PbSi3 [C2/m] | LDA | conventional cell volume 369.9 Å³ | number of formula units Z 4
Fr2Ga2Sb2O [C2/m] | r2SCANh | conventional cell volume 446.5 Å³ | number of formula units Z 2
GaSnPo [R-3m] | r2SCAN+rVV10 | conventional cell volume (hexagonal axes) 605.3 Å³ | number of formula units Z 6
trigonal HgCdSTe [#156] | PBEsol+D3(BJ) | conventional cell volume 113.7 Å³ | number of atoms in the cell 4
tetragonal K₂MgCl₄ [#139] | GGA-PBEsol | conventional cell volume 373.8 Å³ | number of formula units Z 2
rhombohedral Zr₄CrN₅ [#166] | GGA-PBEsol | conventional cell volume (hexagonal axes, Z = 3) 332.6 Å³
orthorhombic BaPb₂F₆ [#71] | r²SCAN | conventional cell volume 325.8 Å³ | number of formula units Z 2
orthorhombic KCdAs [#62] | r²SCAN | conventional cell volume 310.3 Å³ | number of atoms in the cell 12